First-principles data

When YLiO2 [R-3m] is calculated with PBEsol, the low-frequency dielectric constant is 23.0. We ran PBEsol on CsY2TlSe4 [P-6m2] (+0.5% uniaxial strain along [0001]) and found that its low-frequency dielectric constant is 15.8. When NaBrF2 [P6_3/mmc] (-1.5% uniaxial strain along [0001], other dimensions held) is calculated with r2SCAN, the low-frequency dielectric constant is 6.1. When RbHCl2 [I4/mcm] is calculated with r2SCAN, the low-frequency dielectric constant is 7.7. We ran r²SCAN+U and PBEsol+U on Co2Mn3O8 [Pmn2_1] and found that its low-frequency dielectric constant is 14.9. When NbVO5 [Ama2] (+3.6% biaxial strain in the (001) plane) is calculated with r2SCAN, the low-frequency dielectric constant is 12.3. When BeO2 [Pa-3] (+1% biaxial strain in the (001) plane) is calculated with r²SCAN+D3(BJ)-ATM, the low-frequency dielectric constant is 16.2. When Na2CdSiSe4 [I-4] is calculated with PBEsol, the low-frequency dielectric constant is 9.5.